- Pb3Ti2SnO9 in Cm, -3% uniaxial strain along [001]: DFT (PBEsol) volume 12.6 Å3/atom
- Mo2WB6 in No. 166: hybrid DFT (HSE06) density of states N(E) averaged over approximately EF ± 0.4 eV 0.295 states/eV per atom, G_Hill 158.2 GPa, modulus of elasticity (Hill average) 407.9 GPa, isotropic Poisson ratio (VRH) 0.289, polycrystalline longitudinal sound velocity 7.542 km/s, isotropic aggregate VS 4.108 km/s
- film of Ru on InAlAs2 (110): r²SCAN with HSE06 band edges (remark: this method failed a lab check: a barrier's change between two contacts on one III–V crystal; this method failed a lab check: a barrier's change between two nitrides or other such compounds on Si or Ge) electron barrier height 0.20 eV, hole barrier height 1.16 eV
- Li2NiP2O7 in No. 4: r²SCAN+U mass density 3.06 g/cc, decomposition energy ΔEd (compound minus competing phases) 9 meV atom⁻¹
- Y8S7 in No. 225: DFT (r2SCAN) volume 22.2 Å3/atom
- Fe2Pt2Ni3 in Cmmm, +0.5% uniaxial strain along [100]: BEEF-vdW net magnetic moment μ 1.14 μ_B/atom
- KAg2MnBr8 in No. 2: hybrid DFT (HSE06) max. abs. magnetic moment per Mn atom (within atomic spheres) 4.51 Bohr magnetons, max. abs. magnetic moment per Ag atom (within atomic spheres) 0.18 Bohr magnetons
- TiCoIrAl in Pmmm, on the lattice of TiCoNiAl: HLE17 net magnetic moment μ 0.25 μ_B/atom